SnPdCa2 [Amm2] / DFT (r2SCAN) / unit-cell volume (8 atoms): 221.8 Å³
Ta2RuSi2 [C2/m] / DFT (r2SCAN) / unit-cell volume: 299.3 Å³ / number of formula units Z: 4 / volume per atom: 14.96 Å³
Au6La2Si [P-3m1] / DFT (r2SCAN) / unit-cell volume: 192.2 Å³ / number of atoms in the cell: 9
LaYIn2O6 [P3m1] / DFT (PBEsol) / unit-cell volume (Z = 1): 133.8 Å³
Al7As5Sb2 [R3m] / DFT (PBEsol) / unit-cell volume (hexagonal axes): 1036 Å³ / number of formula units Z: 3
wurtzite MgS [P63mc] / PET-OMat-S (machine-learned potential) / unit-cell volume: 92.31 Å³ / number of atoms in the cell: 4
Pd2Pt12MoV [I4/mmm] / DFT (PBEsol) / unit-cell volume (Z = 2): 472.5 Å³
rock-salt CsBr [Fm-3m] / DFT (PBEsol) / unit-cell volume (8 atoms): 373.0 Å³